Simulation summary

[a learned potential, harmonic, at constant volume, without any electrons' part, on a structure that the potential relaxed and DFT didn't] LaGdCuTiO6 (P21): harmonic heat capacity at 298 K by a learned potential = 199 J/(mol K)
[r²SCAN] IrPtSn2 (P-3m1, No. 164): energy above hull = 0.0 meV/atom, cohesive energy = 5.28 eV/atom, states at Fermi level = 0.37 per eV per atom, unenhanced Sommerfeld coefficient = 3.48 mJ/(mol K²), density = 13.07 g/cm³, formation energy with spin-orbit coupling = -0.415 eV/atom
[r²SCAN] non-crystalline Cu34Zr23P22Fe21 (remark: a learned potential made the glass): vibrational entropy at 300 K = 3.79 k_B per atom, zero-point energy = 35.6 meV/atom
[r²SCAN] LaNiIn4 (Pmma, No. 51): energy above hull = 99 meV/atom, cohesive energy = 3.43 eV/atom, states at Fermi level = 0.60 per eV per atom, unenhanced Sommerfeld coefficient = 8.52 mJ/(mol K²), density = 7.86 g/cm³
[r2SCAN, quasi-harmonic to first order, at constant pressure, with the electrons' part, if any] Sc6Fe16Ga7 (Fm-3m, No. 225): heat capacity at constant pressure at 300 K by r2SCAN = 696 J/(mol K)
[r²SCAN] CaLaCuAu (F-43m, No. 216): energy above hull = 60 meV/atom, cohesive energy = 3.81 eV/atom, states at Fermi level = 0.70 per eV per atom, unenhanced Sommerfeld coefficient = 6.56 mJ/(mol K²), density = 7.54 g/cm³, formation energy with spin-orbit coupling = -0.492 eV/atom
[r²SCAN] V4FeRu (P4/mmm, No. 123): energy above hull = 36 meV/atom, cohesive energy = 5.18 eV/atom, states at Fermi level = 0.72 per eV per atom, unenhanced Sommerfeld coefficient = 10.20 mJ/(mol K²), density = 7.67 g/cm³
[GGA-PBEsol] Sc2WB6 (P6/mmm): lowest optical phonon at the zone centre (negative if imaginary) = 231.4 cm⁻¹, mean linear thermal expansion coefficient at 300 K = 5.275 10⁻⁶/K, mean Grüneisen parameter at 300 K = 1.425, heat capacity at constant pressure at 300 K = 138.51 J/(mol K), entropy at 298.15 K = 101.43 J/(mol K)
[r²SCAN] Fe4Co2SnSi (P-4m2, No. 115): energy above hull = 136 meV/atom, cohesive energy = 4.60 eV/atom, states at Fermi level = 0.64 per eV per atom, unenhanced Sommerfeld coefficient = 12.00 mJ/(mol K²), density = 8.38 g/cm³, formation energy with spin-orbit coupling = -0.092 eV/atom
[PBEsol+DMFT] KTi3O6 (P2_1/m, No. 11) (remark: doubtful: the result may have an error that comes from the set-up or the analysis): electronic heat capacity coefficient γ = 11.70 mJ/(mol K²)
[r²SCAN] Pd3GeAs (Pmc21): energy above hull = 106 meV/atom, cohesive energy = 4.16 eV/atom, states at Fermi level = 0.36 per eV per atom, unenhanced Sommerfeld coefficient = 4.30 mJ/(mol K²), density = 8.76 g/cm³
[r²SCAN] Sc4PtCu2Zn (R-3m): energy above hull = 0.0 meV/atom, cohesive energy = 4.48 eV/atom, states at Fermi level = 0.53 per eV per atom, unenhanced Sommerfeld coefficient = 10.00 mJ/(mol K²), density = 6.72 g/cm³, formation energy with spin-orbit coupling = -0.594 eV/atom
[r2SCAN+U] MnInGaO4 (Imma): vibrational entropy (100 K) = 31.5 J/(mol K), vibrational entropy (200 K) = 88.9 J/(mol K), vibrational entropy (298 K) = 138.6 J/(mol K), vibrational entropy (600 K) = 245.7 J/(mol K), vibrational entropy (1000 K) = 331.8 J/(mol K)
[r²SCAN] Sc4Ge3 (I-43d, No. 220): energy above hull = 0.0 meV/atom, cohesive energy = 4.89 eV/atom, states at Fermi level = 0.11 per eV per atom, unenhanced Sommerfeld coefficient = 1.89 mJ/(mol K²), density = 4.69 g/cm³
[r²SCAN] Ni2FeSe4 (C2/m, No. 12): energy above hull = 48 meV/atom, cohesive energy = 3.78 eV/atom, states at Fermi level = 0.44 per eV per atom, unenhanced Sommerfeld coefficient = 7.28 mJ/(mol K²), density = 6.50 g/cm³
[PBEsol+DMFT] SrRhGa (P4/nmm, No. 129): electronic heat capacity coefficient γ = 2.049 mJ/(mol K²)
[r²SCAN] CaRuSi3 (I4mm, No. 107): energy above hull = 92 meV/atom, cohesive energy = 4.97 eV/atom, states at Fermi level = 0.39 per eV per atom, unenhanced Sommerfeld coefficient = 4.55 mJ/(mol K²), density = 4.36 g/cm³
[r²SCAN] HfPd9Zn2 (P4/mmm, No. 123): energy above hull = 44 meV/atom, cohesive energy = 4.37 eV/atom, states at Fermi level = 0.83 per eV per atom, unenhanced Sommerfeld coefficient = 23.6 mJ/(mol K²), density = 11.7 g/cm³, formation energy with spin-orbit coupling = -0.515 eV/atom
[PBEsol+DMFT] IrNi5 (C2/m), -0.8% uniaxial strain along [001]: electronic heat capacity coefficient γ = 42.354 mJ/(mol K²)
[PBEsol+DMFT at 600 K with a fixed double counting] Ti3V (Fm-3m, No. 225): magnetic ions' share of the states at the poorer edge of the gap by DMFT, taken as 0 if there is no gap or a wide band sets it = 0.00 %, electronic heat capacity coefficient by DMFT = 35.68 mJ/(mol K²)
[r²SCAN] Rh2SnAs (P2_1/m, No. 11): energy above hull = 31 meV/atom, cohesive energy = 4.80 eV/atom, states at Fermi level = 0.18 per eV per atom, unenhanced Sommerfeld coefficient = 1.72 mJ/(mol K²), density = 9.71 g/cm³, formation energy with spin-orbit coupling = -0.545 eV/atom
[r²SCAN] La2Cu3Ga2 (C2/m, No. 12): energy above hull = 69 meV/atom, cohesive energy = 3.98 eV/atom, states at Fermi level = 0.73 per eV per atom, unenhanced Sommerfeld coefficient = 12.11 mJ/(mol K²), density = 6.87 g/cm³
[r²SCAN] Cu12GaGe3 (P4/mmm, No. 123): energy above hull = 30 meV/atom, cohesive energy = 3.82 eV/atom, states at Fermi level = 0.27 per eV per atom, unenhanced Sommerfeld coefficient = 10.2 mJ/(mol K²), density = 8.85 g/cm³
[r²SCAN] Y3Os8B6 (Fmmm): energy above hull = 60 meV/atom, cohesive energy = 7.15 eV/atom, states at Fermi level = 0.63 per eV per atom, unenhanced Sommerfeld coefficient = 25.2 mJ/(mol K²), density = 13.35 g/cm³, formation energy with spin-orbit coupling = -0.415 eV/atom
[r2SCAN+rVV10] KBeCrTe3 (Cmcm, No. 63): energy above hull = 33 meV/atom, cohesive energy = 3.34 eV/atom, states at Fermi level = 0.14 per eV per atom, unenhanced Sommerfeld coefficient = 1.98 mJ/(mol K²), density = 4.89 g/cm³, formation energy with spin-orbit coupling = -0.655 eV/atom
[r²SCAN] Y3Rh2Ga4 (C2/m, No. 12): energy above hull = 52 meV/atom, cohesive energy = 4.68 eV/atom, states at Fermi level = 0.58 per eV per atom, unenhanced Sommerfeld coefficient = 12.33 mJ/(mol K²), density = 6.99 g/cm³
[PBEsol+DMFT] VPdS2 (P-6m2, No. 187), (11-20) surface, slab thickness = 9.2 Å: electronic heat capacity coefficient γ = 6.936 mJ/(mol K²)
[r2SCAN+rVV10] Y3SbTe2 (Immm, No. 71): energy above hull = 5 meV/atom, cohesive energy = 5.01 eV/atom, states at Fermi level = 0.47 per eV per atom, unenhanced Sommerfeld coefficient = 6.66 mJ/(mol K²), density = 6.11 g/cm³, formation energy with spin-orbit coupling = -1.533 eV/atom
[PBEsol+DMFT] iron chromium sulfide (FeCr2S4) (C2/m, No. 12), (001) biaxial strain, ε = -0.8%: electronic heat capacity coefficient γ = 18.494 mJ/(mol K²)
[r2SCAN, quasi-harmonic to first order, at constant pressure, with the electrons' part, if any] Hf2NbAl (Cmcm, No. 63): heat capacity at constant pressure at 300 K by r2SCAN = 97.6 J/(mol K)
[PBEsol+DMFT] NiCuSn4 (P4/mmm): electronic heat capacity coefficient γ = 4.722 mJ/(mol K²)
[r²SCAN] La2WO6 (P212121): vibrational entropy (50 K) = 18.9 J/(mol K), vibrational entropy (100 K) = 61.2 J/(mol K), vibrational entropy (200 K) = 140.4 J/(mol K), vibrational entropy (298 K) = 205.2 J/(mol K), vibrational entropy (600 K) = 342.0 J/(mol K), vibrational entropy (1000 K) = 451.8 J/(mol K) [lab value: La2WO6 (phase not stated): standard entropy = 192 J/(mol K)]